Crystal & Symmetry & System & Theory & Allen-Dynes logarithmic average frequency ω$_{ln}$ (r2SCAN, any SOC correction included) [meV] & Clean-limit London penetration depth (r2SCAN, with any spin-orbit correction) [nm] & Clean-limit coherence length (r2SCAN, with any SOC correction) [nm] & Spread of the SC gap Δ(k) over the FS (r2SCAN, incl. any SOC correction) [%] & λ$_{ep}$⟨(ħω)²⟩ in r²SCAN, including any correction for spin–orbit coupling [meV²] \\
\hline
Ga3 La1 Sr1 & Cmcm & spin-orbit: if heavy & r²SCAN & 10.8 & 111 & 113 & 52 & 101 \\
NbMoN & I41md & spin-orbit: if heavy & r²SCAN & 24.3 & 77 & 260 & 123 & 497 \\